{"formula": "Na6AsF12", "sg": "No. 2", "xc": "r2SCAN shifted to the HSE06 gap", "calculated onset above band gap [eV]": 0.00, "onset of direct absorption at 10 per μm [eV]": 2.61, "direct absorption at 589 nm [per μm]": 0.00, "efficiency of an ideal solar cell 0.5 μm thick by direct absorption [%]": 10.1}